Simulation summary

formula & symmetry & system & theory & result \\
\hline
Hg2O & P-1 & temperature: 600, doping: 20 & r2SCAN meta-GGA & two-signed Seebeck coefficient S (T = 600 K) 0 μV K⁻¹ \\
BaBe2P2 & I4/mmm & temperature: 600, doping: 20 & r2SCAN meta-GGA & two-signed Seebeck coefficient S (T = 600 K) 87 μV K⁻¹; hole power factor ratio, most favourable axis to randomly oriented grains 1.26 \\